We ran r²SCAN+rVV10 on As substituting for S (site 3 of 5) in a sheet of Hf2Zr2S5Te3 (1 in 15) (remark: doubtful) and found that its ΔE_sub is 2.4 eV.

We ran DFT (PBEsol) on Mg4CdSSe4 [No. 119] and found that its softest optical mode frequency at q = 0 (negative if unstable) is 40.87 cm^-1.

We ran DFT (r2SCAN) on the Hf-Ni-Pt compound Hf2NiPt [No. 11] and found that its Hf–Ni nearest-neighbor distance is 2.68 Å and its Hf–Pt nearest-neighbor distance is 2.73 Å.

We ran r²SCAN+rVV10 on Zr4GeTe5 [No. 12] and found that its L* value is 68, its a* value is -1, its b* is 7 and its CIE 1976 a,b chroma is 7.

We ran DFT (r2SCAN) on CsBiO2 [C2/c] (at 300 K) and found that its κL along a in a single 100 nm grain is 1.1 W m⁻¹ K⁻¹, its κL along b in a single 100 nm grain is 0.48 W m⁻¹ K⁻¹ and its intragranular κ_lat along the c axis (grain size 100 nm) is 1.9 W m⁻¹ K⁻¹.

We ran DFT (r2SCAN) on La6RuGa3 [P21/c] and found that its 4s-projected electron count per Ga site in the occupied bands is 1.2, its barycentre of the filled part of the Ga 4s band referenced to the Fermi energy is -5.65 eV, its 4p-projected electron count per Ga site in the occupied bands is 2.1 and its barycentre of the filled part of the Ga 4p band referenced to the Fermi energy is -1.14 eV.

We ran r²SCAN+rVV10 on C3H6NNaO4 [P21/c] and found that its 1s-projected electron count per H site in the occupied bands is 0.5 and its centroid of the occupied H 1s PDOS (E_VBM = 0) is -5.30 eV.

We ran hybrid DFT (HSE06) on a (001)-oriented surface of La2CuS4 (lanthanum copper sulfide) [No. 14] (S-terminated, with Cu beneath, from the bulk band edges) and found that its conduction band minimum below the vacuum level is 3.8 eV.

When KYbP2O7·2H2O [No. 14] is calculated with DFT (r2SCAN), the b-axis hole mass mh,b is 32 m₀ and the hole effective mass along [10−1] is 46 m₀.

We ran r²SCAN+rVV10 on C12H10ClFN2O2 [No. 2] and found that its bulk elastic modulus is 12 GPa.

When Mg2Sn2P3Sb [C2] is calculated with MACE-MPA-0 (machine-learned potential), the bulk elastic modulus is 59 GPa.

When Os2As3P [Pm] is calculated with r²SCAN+SOC, the SOC-induced valence-band spin splitting is 160 meV and the conduction band spin-splitting energy is 45 meV.

When the Mn-Au-Li compound MnAuLi [No. 107] (↑↑↓) is calculated with DFT (PBEsol), the density of electronic states g(E) within roughly 0.4 eV on either side of the Fermi level is 0.541 states/eV per atom, the electron spin polarization in an energy window around EF is -11.70 %, the maximum site-projected spin moment is 3.914 μ_B and the E − E(FM start) is 54.79 meV per Mn atom.

When the Zr-Sc-Rh compound ZrScRh10 [No. 12] (under uniaxial strain of -0.75% in the [100] direction) is calculated with DFT (r2SCAN), the unit-cell parameter a is 7.664 Å, the unit-cell edge length b is 7.732 Å, the c lattice constant is 6.212 Å, the volumetric mass density is 11.05 g/cc, the average nearest-neighbor distance ⟨dNN⟩ is 2.687 Å and the shortest Zr–neighbor distance in the first coordination shell is 2.722 Å.

We ran HSE06+D3 on Mo6CsO16F5 [No. 5] and found that its computed minimum direct energy gap is 3.87 eV, its bandgap calculated with spin–orbit coupling (SOC) is 3.83 eV, its volumetric mass density is 4.11 g/cc and its decomposition energy ΔEd (compound minus competing phases) is 81 meV atom⁻¹.

When the La-In-Sn compound LaInSn6 [No. 123] is calculated with DFT (r2SCAN), the shortest Sn–Sn distance is 3.22 Å, the In–Sn nearest-neighbor distance is 3.24 Å and the La–Sn nearest-neighbor distance is 3.44 Å.